* Zn5Ca2Ge3 in P-4m2, No. 115: r²SCAN L* value 81, a* (CIELAB colour) 4, CIELAB b* -4, chroma in the CIE L*a*b* colour space 5
* La6N3SeS2 in C2/m: r²SCAN L* value 37, a* (CIELAB colour) 1, CIELAB b* -25, chroma in the CIE L*a*b* colour space 25
* Al9Ag2Y3 in Immm, No. 71: r²SCAN L* value 82, a* (CIELAB colour) 1, CIELAB b* 0.00, chroma in the CIE L*a*b* colour space 1
* Sn2Ir2Ba in I4/mmm, No. 139: r²SCAN L* value 77, a* (CIELAB colour) -4, CIELAB b* 5, chroma in the CIE L*a*b* colour space 6
* La6P5F in C2/m, No. 12: r²SCAN+rVV10 L* value 60, a* (CIELAB colour) -1, CIELAB b* 1, chroma in the CIE L*a*b* colour space 1
* AsTe in P-1, No. 2: r²SCAN+rVV10 L* value 70, a* (CIELAB colour) 3, CIELAB b* -2, chroma in the CIE L*a*b* colour space 4
* Zn7Ni5Sc in Imm2, No. 44: r²SCAN L* value 81, a* (CIELAB colour) 2, CIELAB b* 3, chroma in the CIE L*a*b* colour space 4
* SnMg2LaSi in I4mm, No. 107: r²SCAN L* value 76, a* (CIELAB colour) 3, CIELAB b* 2, chroma in the CIE L*a*b* colour space 4